Simulation summary

At the r2SCAN level, AlPtSc2 (space group Pmm2) shows an optical reflectivity R at 450 nm of 45 %, an optical reflectivity R at 550 nm of 49 %, an optical reflectivity R at 633 nm of 49 % and an optical reflectivity R at 650 nm of 50 %.

At the r2SCAN+rVV10 level, amorphous Ge31Se69 (remark: a learned potential made the glass) shows a harmonic vibrational heat capacity per unit mass at 100 K of 0.215 J/g·K, a harmonic vibrational heat capacity per unit mass at 150 K of 0.261 J/g·K, a harmonic vibrational heat capacity per unit mass at 200 K of 0.284 J/g·K, a harmonic vibrational heat capacity per unit mass at 250 K of 0.297 J/g·K, a harmonic vibrational heat capacity per unit mass at 300 K of 0.305 J/g·K and a harmonic vibrational heat capacity per unit mass at 400 K of 0.313 J/g·K.

At the HISS level, GaRhY (space group Pnma) shows a calculated bandgap energy of 0.00 eV.

According to PBEsol, a neutral vacant In site (5-fold site) in In7Pd2Ca (space group I4/mmm) (30-atom cell) has a mean density of states in a window of roughly ±0.4 eV centred on E_F of 0.412 states/eV per atom.

At the MS1 level, Zn2LaBaSi2 (space group P-3m1) (+2% biaxial strain in the (0001) plane) shows a mean density of states in a window of roughly ±0.2 eV centred on E_F of 0.519 states/eV per atom.

At the r2SCAN level, Ir8ScY3 (space group R3m) shows a mean Bader charge on yttrium atoms of 1.74 e, a mean Bader charge on scandium atoms of 1.66 e and a mean Bader charge on iridium atoms of -0.86 e.

According to HSE06, KCs2AsCl6 (space group Fm-3m) has a calculated bandgap energy of 4.32 eV.

At the rigid-ion Morse (force field) level, Zn3Mg2O5 (space group Imm2) (-1.5% biaxial strain in the (001) plane) shows an E(ε) − E(0) of 1.315 meV per atom and an average in-plane stress (tensile positive) of -1.227 GPa.